Q: What does PBEsol, with HSE06's band energies give for Be5CdSe6 (P-4m2) (carriers: holes)?
A: The μp along the axis of maximum hole mobility, from full matrix elements is 61 cm²/(V s), the μp in the basal plane of a uniaxial (tetragonal, trigonal or hexagonal) crystal is 61 cm²/(V s), the c-axis hole mobility (tetragonal, trigonal or hexagonal crystal) is 43 cm²/(V s), the μ(m*_DOS/m0)^(3/2) for holes is 39 cm²/(V s), the momentum relaxation time τm for holes is 31 fs and the absolute value of the Seebeck coefficient S at p = 10¹⁸ cm⁻³ (p-type, same model) is 440 μV K⁻¹.